First-principles data

Sr2Ca2P2O (I4/mmm), T = 600 K by r²SCAN -> third-order force as a percentage of the second-order force for classical thermal displacements 21, percentage contribution of four-phonon processes to the scattering of heat-carrying phonons 15, percentage contribution of tunneling to thermal conductivity 13
potassium aluminum bromide (KAlBr4) (Pnna), T = 300 K by r²SCAN+rVV10 -> third-order force as a percentage of the second-order force for classical thermal displacements 21, percentage contribution of four-phonon processes to the scattering of heat-carrying phonons 25, percentage contribution of tunneling to thermal conductivity 40
barium nickel fluoride (BaNiF5) (P212121), T = 300 K by r²SCAN+U -> third-order force as a percentage of the second-order force for classical thermal displacements 19, percentage contribution of four-phonon processes to the scattering of heat-carrying phonons 8, percentage contribution of tunneling to thermal conductivity 18
scandium tin niobium oxide (ScSnNbO6) (P42nm), T = 300 K by r²SCAN -> third-order force as a percentage of the second-order force for classical thermal displacements 14, percentage contribution of four-phonon processes to the scattering of heat-carrying phonons 5, percentage contribution of tunneling to thermal conductivity 5
CeNF (P4/nmm), T = 600 K by r²SCAN -> third-order force as a percentage of the second-order force for classical thermal displacements 17, percentage contribution of four-phonon processes to the scattering of heat-carrying phonons 12, percentage contribution of tunneling to thermal conductivity 8
lead bismuth cadmium oxide (PbBi2CdO6) (R3), T = 300 K by r²SCAN -> third-order force as a percentage of the second-order force for classical thermal displacements 17, percentage contribution of four-phonon processes to the scattering of heat-carrying phonons 10, percentage contribution of tunneling to thermal conductivity 16
Sr2TaN3 (C2/c), at 600 K by r²SCAN -> third-order force as a percentage of the second-order force for classical thermal displacements 21, percentage contribution of four-phonon processes to the scattering of heat-carrying phonons 17, percentage contribution of tunneling to thermal conductivity 36
SbSBr (Pnma), at 300 K by r²SCAN+rVV10 -> third-order force as a percentage of the second-order force for classical thermal displacements 16, percentage contribution of four-phonon processes to the scattering of heat-carrying phonons 16, percentage contribution of tunneling to thermal conductivity 12
CsCr(CO3)2 (R-3), T = 300 K by r²SCAN+U -> third-order force as a percentage of the second-order force for classical thermal displacements 13, percentage contribution of four-phonon processes to the scattering of heat-carrying phonons 14, percentage contribution of tunneling to thermal conductivity 5
kermesite (Sb2OS2), T = 300 K by r²SCAN+rVV10 -> third-order force as a percentage of the second-order force for classical thermal displacements 16, percentage contribution of four-phonon processes to the scattering of heat-carrying phonons 12, percentage contribution of tunneling to thermal conductivity 11
AgGa2AsSe2 (I-4m2), at 300 K by r²SCAN+rVV10 -> third-order force as a percentage of the second-order force for classical thermal displacements 20, percentage contribution of four-phonon processes to the scattering of heat-carrying phonons 26, percentage contribution of tunneling to thermal conductivity 6
InSbS4 (P2/m), T = 300 K by r²SCAN+rVV10 -> third-order force as a percentage of the second-order force for classical thermal displacements 16, percentage contribution of four-phonon processes to the scattering of heat-carrying phonons 5, percentage contribution of tunneling to thermal conductivity 2
YCuO3 (Pbcm), at 600 K by r²SCAN -> third-order force as a percentage of the second-order force for classical thermal displacements 21, percentage contribution of four-phonon processes to the scattering of heat-carrying phonons 8, percentage contribution of tunneling to thermal conductivity 10
Cs2SiSe4 (C2/m), at 300 K by r²SCAN+rVV10 -> third-order force as a percentage of the second-order force for classical thermal displacements 22, percentage contribution of four-phonon processes to the scattering of heat-carrying phonons 10, percentage contribution of tunneling to thermal conductivity 17
yttrium bismuth oxide (Y3BiO7) (P-1), T = 300 K by r²SCAN -> third-order force as a percentage of the second-order force for classical thermal displacements 15, percentage contribution of four-phonon processes to the scattering of heat-carrying phonons 14, percentage contribution of tunneling to thermal conductivity 16
Ba4Hf3TiO12 (Amm2), at 300 K by r²SCAN -> third-order force as a percentage of the second-order force for classical thermal displacements 14, percentage contribution of four-phonon processes to the scattering of heat-carrying phonons 10